Simulation summary

lithium metaaluminate (LiAlO2) [#164] by r2SCAN, harmonic → ω_upper/ω_lower of the lowest phonon gap (r2SCAN, 1 if none) 1, E_ZPE (r2SCAN) 84.8 meV per atom, DFT (r2SCAN) vibrational entropy at T = 298 K 47.2 J/(mol K); vs measured: LiAlO2 (phase not stated): standard entropy = 53.3 J/(mol K) (298 K)
BeSiO3 [Aem2] by r2SCAN, harmonic → ω_upper/ω_lower of the lowest phonon gap (r2SCAN, 1 if none) 1, E_ZPE (r2SCAN) 108.0 meV per atom, DFT (r2SCAN) vibrational entropy at T = 298 K 55.0 J/(mol K)
Cs₂GaInTe₄ [#121] by r2SCAN, harmonic → ω_upper/ω_lower of the lowest phonon gap (r2SCAN, 1 if none) 1.07, E_ZPE (r2SCAN) 17.3 meV per atom, DFT (r2SCAN) vibrational entropy at T = 298 K 396.8 J/(mol K)
F₆Mg₂Zn [#150] by r2SCAN, harmonic → ω_upper/ω_lower of the lowest phonon gap (r2SCAN, 1 if none) 1, E_ZPE (r2SCAN) 56.1 meV per atom, DFT (r2SCAN) vibrational entropy at T = 298 K 183.6 J/(mol K)
K₂O₃Sn₂ [#155], element: K by r2SCAN, harmonic → ω_upper/ω_lower of the lowest phonon gap (r2SCAN, 1 if none) 1.79, E_ZPE (r2SCAN) 40.0 meV per atom, DFT (r2SCAN) vibrational entropy at T = 298 K 235.9 J/(mol K), average vibrational frequency of K (r2SCAN) 117 cm^-1, potassium mean force constant ⟨F⟩ calculated with r2SCAN 34 N/m
AcPd₃ [#221] by r2SCAN, harmonic → ω_upper/ω_lower of the lowest phonon gap (r2SCAN, 1 if none) 1, E_ZPE (r2SCAN) 17.8 meV per atom, DFT (r2SCAN) vibrational entropy at T = 298 K 182.8 J/(mol K)
CuLiS [#216] by r2SCAN, harmonic → ω_upper/ω_lower of the lowest phonon gap (r2SCAN, 1 if none) 1.4, E_ZPE (r2SCAN) 43.7 meV per atom, DFT (r2SCAN) vibrational entropy at T = 298 K 83.4 J/(mol K), isochoric heat capacity at 298 K from r2SCAN harmonic lattice dynamics 65.7 J/(mol K)
AlIr₂Zn [#225], element: Zn by r2SCAN, harmonic → ω_upper/ω_lower of the lowest phonon gap (r2SCAN, 1 if none) 1.27, E_ZPE (r2SCAN) 36.3 meV per atom, DFT (r2SCAN) vibrational entropy at T = 298 K 121.2 J/(mol K), average vibrational frequency of Zn (r2SCAN) 207 cm^-1, zinc mean force constant ⟨F⟩ calculated with r2SCAN 174 N/m, 1D u_rms(Zn) at 0 K (r2SCAN) 0.0372 Å